First-principles data

Compound & Symmetry & Functional & Result \\
\hline
Gd2Al3Ge4 & Cmce & r2SCAN & Al–Ge nearest-neighbor distance 2.51 angstrom; Gd–Ge nearest-neighbor distance 3.06 angstrom \\
Ti$_{2}$CuLa$_{5}$O$_{7}$S$_{5}$ & Pnma & r2SCAN & Ti–O nearest-neighbor distance 1.79 angstrom; La–O nearest-neighbor distance 2.33 angstrom; Cu–S nearest-neighbor distance 2.34 angstrom; Ti–S nearest-neighbor distance 2.37 angstrom; La–S nearest-neighbor distance 2.89 angstrom \\
KInF3 & C2/m & r2SCAN & In–F nearest-neighbor distance 2.08 angstrom; K–F nearest-neighbor distance 2.56 angstrom \\
orthoferrite YbFO & - & r²SCAN+U & Fe–O nearest-neighbor distance 2.00 angstrom; Yb–O nearest-neighbor distance 2.19 angstrom \\
Ag$_{2}$Ru$_{2}$La$_{7}$ & Imm2 & r2SCAN & La–Ru nearest-neighbor distance 2.81 angstrom; La–Ag nearest-neighbor distance 3.22 angstrom \\
dinickel boride (Ni$_{2}$B) & Fddd & r2SCAN & NN B–B separation 2.07 angstrom; Ni–B nearest-neighbor distance 2.10 angstrom \\
NiCoSi & Pnma & r2SCAN & Co–Si nearest-neighbor distance 2.26 angstrom; Ni–Si nearest-neighbor distance 2.39 angstrom \\
Ir$_{2}$FeW & I4/mmm & r2SCAN & Fe–Ir nearest-neighbor distance 2.69 angstrom; W–Ir nearest-neighbor distance 2.69 angstrom \\